InRhNiHf in F4̄3m, No. 216, same cell size and shape as HfRuRhIn by DFT (PBEsol) -> minimum optical phonon frequency ω_min at the Γ point (imaginary modes negative) 112.4 cm-1
amorphous Si76La24 oxynitride with 18% N by r2SCAN+rVV10 (remark: a learned potential made the glass; this method failed its lab check; its conductivities tend to be low) -> κAF(100 K) 0.361 W/(m·K), κAF(150 K) 0.502 W/(m·K), κAF(200 K) 0.603 W/(m·K), κAF(250 K) 0.678 W/(m·K), κAF(400 K) 0.812 W/(m·K), κAF(500 K) 0.860 W/(m·K)